ZrNCl/CdI2 vdW heterojunction
functional: r2SCAN+rVV10 with HSE06 band edges
electron barrier from the lower sheet into the upper: -0.996 eV

(110) ZnCuLaMg surface in F-43m, #216, 4.9 Å film
functional: HSE06 hybrid DFT
work function: 2.84 eV